Computed values

We ran HSE06+BSE on SeO2 [Pmc21] (+1% biaxial strain in the (010) plane) and found that its ground-state direct-exciton binding energy is 1.199 eV, its first bright exciton energy E$_{X}$ is 4.196 eV, its photon energy at which the absorption coefficient reaches 10 μm⁻¹ is 4.028 eV, its optical reflectivity at a wavelength of 589 nm is 13.02 % and its real refractive index (589 nm) is 2.129. Experimentally, unstrained SeO2 (P42/mbc) has a refractive index of 1.76 (at 589 nm).
We ran r2SCAN on Nb$_{2}$PdSn [P2$_{1}$/m] and found that its C$_{44}$ is 33.2 GPa, its C$_{55}$ is 50.3 GPa, its C$_{66}$ is 55.6 GPa, its C$_{15}$ is 12.0 GPa, its C$_{25}$ is 11.4 GPa and its C$_{35}$ is 25.8 GPa.
We ran r2SCAN+rVV10 on BaCuSScTe$_{2}$ [Cmcm] and found that its formation energy relative to the convex hull is 24 meV atom⁻¹, its energy of cohesion is 4.64 eV atom⁻¹, its mass per unit volume is 5.68 g/cm3 and its formation energy E$_{f}$ calculated with spin–orbit coupling (SOC) is -1.522 eV atom⁻¹.
We ran PET-OMat-S (machine-learned potential) on CdIn$_{3}$Mg$_{2}$Sc$_{6}$ [C2/m] (remark: doubtful: the cell and its end members may not have kept one structure) and found that its ΔE$_{mix}$ vs. P4/mmm MgSc$_{2}$In and P4/mmm CdSc$_{2}$In is 5.221 meV atom⁻¹.
We ran a photodiode's simulation (drift-diffusion, with HSE06's gap and AMSET on r2SCAN's bands) on Na$_{2}$O$_{3}$Si [Cmc2$_{1}$] and found that its quantum efficiency under 248 nm illumination is 0.00 %.
When CuIrSiS4 [Imma] (at 300 K) is calculated with r2SCAN, the 100 × F$_{cubic}$/F$_{harmonic}$ at classical thermal displacements is 14, the Γ$_{4ph}$ as a percentage of Γ$_{total}$ for heat-carrying phonons is 6 and the off-diagonal contribution to lattice thermal conductivity in percent is 1.
We ran r2SCAN on Ge$_{4}$Hf$_{3}$La$_{4}$Zr [C2/m] and found that its mass per unit volume is 8.067 g/cm3, its average distance from each atom to its closest neighbor is 2.981 Å, its length of lattice vector a is 6.066 Å, its lattice constant b is 16.47 Å, its c-axis lattice parameter is 6.068 Å and its lattice parameter β (conventional cell) is 90.51 °.
When a sheet of H$_{2}$HfSe [R$\bar{3}$m] (1 layer) is calculated with r2SCAN+rVV10, the electron band mass is 0.96 m_e.
We ran r2SCAN+SOC on As$_{2}$Ge$_{3}$P [C2/m] (remark: The undoped crystal's own electrons and holes change the coefficient by 10 μV/K or more up to 10¹⁸ per cm³ at 600 K and up to 10¹⁹ at 900 K, and the second set's often at heavier doping and lower temperature too. Those values hang on the gap, and on giving electrons and holes the same relaxation time. r2SCAN usually makes a gap too narrow. HSE06 gives these bands a gap of 0.98 eV) and found that its 600 K conductivity-to-relaxation-time ratio (undoped) is 0.013 ×10¹⁸ per Ω m s and its 900 K conductivity-to-relaxation-time ratio (undoped) is 0.21 ×10¹⁸ per Ω m s.
We ran r2SCAN+rVV10 on rhombohedral MgAl$_{2}$Se$_{4}$ (0001) with a trigonal Sb$_{2}$Te (0001) overlayer (remark: this method failed a lab check: work of separation) and found that its separation work is 0.20 J/m2.
We ran r2SCAN+U shifted to the HSE06 gap on NdCoB5O10 [P21/c] and found that its long-wavelength limit of the optical refractive index n$_{∞}$ is 1.76, its high-frequency dielectric constant is 3.09, its real refractive index (589 nm) is 1.77, its long-wavelength Δn is 0.040, its optical birefringence at 589 nm is 0.042 and its Abbe no. is 68.
When Cu$_{2}$Sb$_{2}$Y [Cmcm] is calculated with r2SCAN, the interband ε$_{2}$ averaged over 800–2500 nm is 30.
We ran r2SCAN+SOC on electrons in CH$_{4}$N$_{3}$Rb [Pnma] and found that its Seebeck coefficient α for a doping density of 1e+18/cm³ at 600 K is -745 μV K⁻¹, its Seebeck coefficient α for a doping density of 1e+19/cm³ at 600 K is -547 μV K⁻¹, its Seebeck coefficient α for a doping density of 1e+20/cm³ at 600 K is -348 μV K⁻¹ and its Seebeck coefficient α for a doping density of 1e+21/cm³ at 600 K is -152 μV K⁻¹.
We ran SOGGA on Al$_{4}$Co$_{3}$ [I4/mmm] and found that its E$_{f}$ is -0.32 eV atom⁻¹.
When C$_{10}$H$_{17}$Br$_{2}$N$_{3}$ [P2$_{1}$] is calculated with r2SCAN+rVV10 shifted to the HSE06 gap, the long-wavelength limit of the optical refractive index n$_{∞}$ is 1.72, the high-frequency dielectric constant is 2.95, the real refractive index (589 nm) is 1.76, the long-wavelength Δn is 0.143, the optical birefringence at 589 nm is 0.160 and the Abbe no. is 26.
When Cr$_{12}$Ga$_{2}$Mn$_{3}$Se$_{24}$ [I$\bar{4}$m2] is calculated with r2SCAN, the width of the fully spin-polarized energy window below the VBM is 0.47 eV and the spin splitting between the conduction band edges is 0.13 eV.
When B$_{3}$Be$_{2}$LaO$_{8}$ [Cc] is calculated with r2SCAN+rVV10, the shear modulus is 124 GPa and the Young's modulus E is 306 GPa.
We ran PBEsol on Fe2Ni9As [P4/mmm] and found that its length of lattice vector a is 3.505 Å, its c-axis lattice parameter is 10.53 Å, its mass per unit volume is 9.177 g/cm3, its average distance from each atom to its closest neighbor is 2.461 Å, its shortest Ni–neighbor distance in the first coordination shell is 2.457 Å and its longest Ni–X distance (X = first-shell neighbor) is 2.513 Å.
We ran r2SCAN on the (010) surface of gamma-TeO2 [P212121] (ending in Te over O) and found that its γ$_{surf}$ is 0.39 J/m2.
We ran r2SCAN on F$_{12}$Hg$_{4}$K$_{3}$ [Im$\bar{3}$] and found that its Hg 5d partial density of states at the Fermi level per eV per Hg atom is 0.51 and its F 2p partial density of states at the Fermi level per eV per F atom is 0.30.
We ran r2SCAN on CaZn2Al5 [Immm] and found that its incompressibility is 71 GPa.
When CoPt$_{7}$ [Fm$\bar{3}$m] (+2% biaxial strain in the (001) plane) is calculated with HISS (remark: doubtful), the density of states within about 0.2 eV of the Fermi energy is 0.441 states/eV per atom, the E$_{strained}$ − E$_{unstrained}$ is 11.01 meV atom⁻¹ and the mean in-plane normal stress in the tension-positive convention is 5.234 GPa.
When AuPd$_{5}$ [Cmmm] is calculated with r2SCAN, the magnetization M is 0.21 μB/atom.
When pyrite-type GeN$_{2}$ [Pa$\bar{3}$] (-2% uniaxial strain along [111]) is calculated with G0W0+BSE, the optical reflectivity at a wavelength of 589 nm is 19.12 % and the real refractive index (589 nm) is 2.554.
We ran r2SCAN on orthorhombic Ca$_{2}$Sn and found that its static dielectric constant is 24.3.
When USbSe [P4/nmm] is calculated with r2SCAN+rVV10, the density of states at the Fermi energy including spin-orbit interaction is 0.51 per eV per atom.
When Ag$_{3}$O$_{6}$ScY$_{2}$ [C2/m] is calculated with r2SCAN, the volume per atom is 15.5 A^3/atom.
We ran HSEsol on HfPtSe4 [C2/m] and found that its computed lowest direct band-gap energy E$_{dir}$ is 1.116 eV.
When LaPd$_{2}$ScZn$_{2}$ [P$\bar{3}$m1] is calculated with r2SCAN, the unscreened plasma energy of the conduction electrons is 4.36 eV, the lowest bare plasma energy over all polarisations is 3.50 eV, the lowest plasmon energy ħω_pl is 11.66 eV, the plasmonic figure of merit −ε′/ε″ at 633 nm is 0.64, the percentage of solar radiation absorbed by an opaque slab is 36 % and the visible transmittance T$_{vis}$ at a film thickness of 10 nm is 41 %.
We ran MS1 on CdMgSTe [R3m] (-1% biaxial strain in the (0001) plane) and found that its computed electronic band gap is 1.23 eV.
When a (11$\bar{2}$0)-oriented surface of AsCuGeSe [R3m] (3.9 Å film) is calculated with PBEsol, the γ$_{surf}$ is 0.46 J/m2.
We ran r2SCAN on MgZn3Se4 [I-42m] (remark: signs depend on the cell's orientation) and found that its NLO coefficient d14 is -15.8 pm/V.